| formula | theory | remark | static permittivity of the film's bulk crystal along the normal | electronic permittivity of the film's bulk crystal along the normal |
|---|---|---|---|---|
| yttrium oxide (110)/bcc tungsten(110) junction | r2SCAN+rVV10 | this method missed its lab check | 12.5 | 3.78 |